Crystal, Space group, Functional, Result
CsRbTlInO4, P2/m, WC, electron effective mass 0.27 m_e
MgFe3B4, Cmcm, r²SCAN, states at the Fermi level 0.27 per eV per atom